Calculated properties

compound & symmetry & case & functional & remark & result \\
\hline
YScO2Se & P21/m & F on O's site, site 2e at 0.97 0.25 0.1 & r2SCAN with HSE06 band edges & further charges may be stable & no. of unpaired e⁻ (charge +1) 0.00; no. of unpaired e⁻ (charge 0) 1 \\
Ca2ZnAl3 & R-3m & - & MACE-MPA-0 (machine-learned potential) & - & Hill shear modulus 38.91 GPa; polycrystalline Young's modulus (Hill) 94.47 GPa; elastic constant C11 113.0 GPa; elastic constant C12 30.90 GPa; elastic constant C13 25.43 GPa; elastic constant C33 106.4 GPa \\
minyulite (KAl2(PO4)2F·4H2O) & - & hole carriers & r2SCAN+SOC & The holes are so heavy that they may hop rather than move in bands, which the calculation assumes & thermopower at 600 K for a doping level of 1e+18 cm⁻³ 835 μV K⁻¹; thermopower at 600 K for a doping level of 1e+19 cm⁻³ 636 μV K⁻¹; thermopower at 600 K for a doping level of 1e+20 cm⁻³ 438 μV K⁻¹; thermopower at 600 K for a doping level of 1e+21 cm⁻³ 236 μV K⁻¹ \\
EuYAgTe3 & Cmcm & - & r2SCAN+rVV10 shifted to the HSE06 gap & - & computed absorption onset relative to the band gap 0.23 eV; lowest photon energy with direct absorption coefficient α_dir ≥ 10 μm⁻¹ 3.25 eV; direct optical absorption coefficient α at λ = 589 nm 5.2 per μm; theoretical maximum power conversion efficiency of a 0.5 μm thick solar cell from direct absorption 26.3 % \\